Computed values

| Formula | Space group | Case | Theory | Remark | Result |
|---|---|---|---|---|---|
| trigonal manganese disulphide (MnS$_2$) | P$\bar{3}$m1 | ε$_{biax}$ = +3.6% in the (0001) plane | PBEsol+DMFT | - | maximum dynamically screened moment of a d shell in the paramagnetic state 2.962 μ_B; max. instantaneous d moment 3.228 μ_B |
| 2H-NbS2 | P63/mmc | - | PBEsol+DMFT | - | maximum dynamically screened moment of a d shell in the paramagnetic state 0.253 μ_B; max. instantaneous d moment 1.691 μ_B |
| Fe13Ge3 | Pm-3m | +1.5% uniaxial strain along [111] | PBEsol+DMFT | - | maximum dynamically screened moment of a d shell in the paramagnetic state 2.312 μ_B; max. instantaneous d moment 2.572 μ_B |
| L10 FeNi | - | [001] axis strained by +2.4%, remaining dimensions unchanged | PBEsol+DMFT | - | maximum dynamically screened moment of a d shell in the paramagnetic state 2.147 μ_B; max. instantaneous d moment 2.539 μ_B |
| orthorhombic FePt$_6$ | Immm | - | PBEsol+DMFT | - | maximum dynamically screened moment of a d shell in the paramagnetic state 2.751 μ_B; max. instantaneous d moment 2.929 μ_B |
| triclinic Hf$_4$TaNbSe$_6$Te$_6$ | P1 | - | PBEsol+DMFT | - | maximum dynamically screened moment of a d shell in the paramagnetic state 0.490 μ_B; max. instantaneous d moment 1.800 μ_B; quasiparticle mass enhancement 1.143 |
| tetragonal Ba$_2$ZrTiN$_4$ | P4mm | - | PBEsol+DMFT | - | maximum dynamically screened moment of a d shell in the paramagnetic state 0.033 μ_B; max. instantaneous d moment 1.372 μ_B |
| cubic Fe$_3$Ge | Fm$\bar{3}$m | +2% (110) biaxial strain, out-of-plane dimension fixed | PBEsol+DMFT | - | maximum dynamically screened moment of a d shell in the paramagnetic state 2.374 μ_B; max. instantaneous d moment 2.624 μ_B |
| tetragonal CoNiTe$_2$O$_2$ | P4mm | ε$_{biax}$ = -2.4% in the (001) plane | PBEsol+DMFT | - | maximum dynamically screened moment of a d shell in the paramagnetic state 1.391 μ_B; max. instantaneous d moment 1.669 μ_B |
| monoclinic In$_3$Y$_4$Fe$_2$ | P2/m | - | PBEsol+DMFT | - | maximum dynamically screened moment of a d shell in the paramagnetic state 1.307 μ_B; max. instantaneous d moment 2.136 μ_B; quasiparticle mass enhancement 2.227 |
| WC-type molybdenum monophosphide | - | +2.4% shear, axes [11$\bar{2}$0] and [0001] | PBEsol+DMFT | - | maximum dynamically screened moment of a d shell in the paramagnetic state 0.074 μ_B; max. instantaneous d moment 1.717 μ_B; quasiparticle mass enhancement 1.090 |
| orthorhombic SrPdMnSi$_2$ | F222 | - | PBEsol+DMFT | - | maximum dynamically screened moment of a d shell in the paramagnetic state 2.382 μ_B; max. instantaneous d moment 2.892 μ_B |
| tetragonal TiNbSn$_2$As$_2$ | P4mm | - | PBEsol+DMFT | - | maximum dynamically screened moment of a d shell in the paramagnetic state 0.100 μ_B; max. instantaneous d moment 1.746 μ_B; quasiparticle mass enhancement 1.111 |
| tetragonal TaW$_5$Mo$_4$ | P4/mmm | ε$_{biax}$ = +1.5% in the (001) plane | PBEsol+DMFT | - | maximum dynamically screened moment of a d shell in the paramagnetic state 0.000 μ_B; max. instantaneous d moment 1.722 μ_B; quasiparticle mass enhancement 1.033 |
| hexagonal La$_4$MnOS$_6$ | P6$_3$mc | F$_{O}$ defect, 1/4 substitution | PBEsol+DMFT | not the ground state | maximum dynamically screened moment of a d shell in the paramagnetic state 4.761 μ_B; max. instantaneous d moment 4.787 μ_B |
| tetragonal CoAu$_2$Al$_2$ | I4/mmm | - | PBEsol+DMFT | - | maximum dynamically screened moment of a d shell in the paramagnetic state 1.726 μ_B; max. instantaneous d moment 1.910 μ_B |
| monoclinic NiAg$_2$Cu$_2$Al$_5$ | Cm | - | PBEsol+DMFT | - | maximum dynamically screened moment of a d shell in the paramagnetic state 0.000 μ_B; max. instantaneous d moment 0.927 μ_B; quasiparticle mass enhancement 1.027 |
| tetragonal BeMn$_3$Te$_4$ | P$\bar{4}$m2 | +2.25% axial strain in the [110] direction | PBEsol+DMFT | - | maximum dynamically screened moment of a d shell in the paramagnetic state 4.801 μ_B; max. instantaneous d moment 4.821 μ_B |
| tetragonal Sc$_4$CoAg$_3$ | P4/mmm | - | PBEsol+DMFT | - | maximum dynamically screened moment of a d shell in the paramagnetic state 0.343 μ_B; max. instantaneous d moment 1.460 μ_B; quasiparticle mass enhancement 1.162 |
| trigonal Rh$_2$AlGa | P$\bar{3}$m1 | superlattice period 3 + 3 | PBEsol+DMFT | - | maximum dynamically screened moment of a d shell in the paramagnetic state 0.050 μ_B; max. instantaneous d moment 1.163 μ_B; quasiparticle mass enhancement 1.083 |
| cubic MoTlBr$_6$ | Fm$\bar{3}$m | - | PBEsol+DMFT | - | maximum dynamically screened moment of a d shell in the paramagnetic state 0.984 μ_B; max. instantaneous d moment 1.867 μ_B; quasiparticle mass enhancement 1.705 |
| cubic MnRh$_2$Al | Fm$\bar{3}$m | (110) surface, d$_{slab}$ = 8.4 Å | PBEsol+DMFT | - | maximum dynamically screened moment of a d shell in the paramagnetic state 4.075 μ_B; max. instantaneous d moment 4.161 μ_B |
| ilmenite-type manganese metatitanate | - | - | PBEsol+DMFT | - | maximum dynamically screened moment of a d shell in the paramagnetic state 4.805 μ_B; max. instantaneous d moment 4.825 μ_B |
| tetragonal CrPd$_4$ | I4/m | (001) surface, d$_{slab}$ = 3.9 Å | PBEsol+DMFT | not the ground state | maximum dynamically screened moment of a d shell in the paramagnetic state 4.481 μ_B; max. instantaneous d moment 4.548 μ_B |